When Y₂CoInC (P4/mmm, No. 123) is calculated with r²SCAN, the density of electronic states at ε_F is 0.51 per eV per atom.